First-principles data

When CrAs2 (P63/mmc) is calculated with HSE, the cell volume V is 99.38 Å³ and the number of atoms in the cell is 6. When NaSmO2 (I41/amd) is calculated with HSE, the unit-cell volume is 235.2 Å³ and the number of atoms in the cell is 16. We ran PET-OMat-S+D3(BJ) (machine-learned potential) on orthorhombic ZrSnTe4 (Cmc2_1) and found that its volume of the unit cell (Z = 4) is 725.2 Å³. When orthorhombic Zr5Sn (Cmmm) is calculated with r²SCAN, the volume of the unit cell (Z = 2) is 272.9 Å³. We ran r²SCAN on Hg2SiF8 (C2/m) and found that its volume of the unit cell (Z = 2) is 293.9 Å³. We ran r2SCAN-L on rhombohedral Sn5Ge4Si (R3m) and found that its unit cell volume (hexagonal axes, 30 atoms) is 868.2 Å³. We ran GGA-PBE on GaN and found that its volume of the conventional unit cell (Z = 2) is 47.04 Å³. We ran PW91 on tetragonal YC2 (I4/mmm) and found that its unit cell volume is 83.76 Å³ and its number of atoms in the cell is 6. We ran GGA-PBEsol on hexagonal Ti2TaAlC2 (P6_3/mmc) and found that its cell volume V is 153.0 Å³, its number of formula units Z is 2 and its volume per atom is 12.75 Å³. We ran PET-OMat-S+D3(BJ) (machine-learned potential) on cubic CS2 (Pa-3) and found that its unit cell volume (12 atoms) is 319.6 Å³ and its volume per atom is 26.63 Å³. We ran GGA-PBEsol on trigonal SrAlSiH (P3m1) and found that its volume of the unit cell (4 atoms) is 73.69 Å³. When tetragonal TaNbO (P4mm) is calculated with r2SCAN+D3(BJ), the volume of the conventional unit cell is 79.48 Å³ and the number of atoms in the cell is 6. When tetragonal Mg3ZnS4 (P4/mmm) is calculated with AM05, the unit cell volume is 138.4 Å³ and the number of atoms in the cell is 8. When La2InSi2 (Immm) is calculated with r²SCAN, the unit cell volume (Z = 2) is 253.4 Å³. When orthorhombic Ga2SeS (Pmn2_1) is calculated with GGA-PBE, the cell volume (8 atoms) is 204.5 Å³. When tetragonal ZrTiOs2 (P4/mmm) is calculated with r²SCAN, the cell volume V (4 atoms) is 64.32 Å³ and the volume per atom is 16.08 Å³. When hexagonal Ta5N6 (P6_3/mcm) is calculated with MACE-MPA-0 (machine-learned potential), the unit cell volume is 246.4 Å³ and the number of formula units Z is 2. When CdTe is calculated with bond-order (force field), the conventional cell volume is 272.7 Å³ and the number of formula units Z is 4. When MgZrIrTl (F-43m) is calculated with DFT-LDA, the unit-cell volume is 281.8 Å³, the number of formula units Z is 4 and the volume per atom is 17.61 Å³. When triclinic Ba2MnN3 (P-1) is calculated with PET-OMat-S (machine-learned potential), the unit-cell volume (12 atoms) is 219.9 Å³. We ran MACE-MPA-0 (machine-learned potential) on orthorhombic Ta2Nb3Ag (Cmmm) and found that its cell volume V (12 atoms) is 216.9 Å³ and its volume per atom is 18.07 Å³. When BaNi2Cu3 (P6/mmm) is calculated with DFT-LDA, the unit cell volume is 87.77 Å³, the number of formula units Z is 1 and the volume per atom is 14.63 Å³. When trigonal Pd2AuCuSn4 (P-3m1) is calculated with r²SCAN, the cell volume V is 162.4 Å³, the number of formula units Z is 1 and the volume per atom is 20.30 Å³. When hexagonal TiNi5 (P6_3/mmc) is calculated with MEAM (force field), the unit cell volume is 289.3 Å³ and the number of formula units Z is 4. We ran r²SCAN on monoclinic PtAl4 (C2/m) and found that its unit cell volume (10 atoms) is 168.1 Å³. We ran r2SCAN+rVV10 on tetragonal Ga4SnSb2Se (I-42m) and found that its unit cell volume is 439.5 Å³ and its number of atoms in the cell is 16. When L21 MnRh2Al is calculated with DFT-LDA, the cell volume (16 atoms) is 205.8 Å³. We ran HSE on In2Al2N3Sb (Pmm2) and found that its conventional cell volume (8 atoms) is 144.2 Å³. When cubic MgIrLi2 (F-43m) is calculated with PET-MAD-S 1.6 (machine-learned potential), the unit cell volume is 233.1 Å³, the number of atoms in the cell is 16 and the volume per atom is 14.57 Å³. We ran r²SCAN on trigonal RuRh (P-3m1) and found that its cell volume (Z = 2) is 54.51 Å³. When CoPt3Al12 (P4/mmm) is calculated with GGA-PBEsol, the volume of the conventional unit cell is 230.9 Å³ and the number of formula units Z is 1. When MgCuAl3Sb4 (P-43m) is calculated with r2SCAN+rVV10, the volume of the unit cell is 244.5 Å³, the number of formula units Z is 1 and the volume per atom is 27.17 Å³.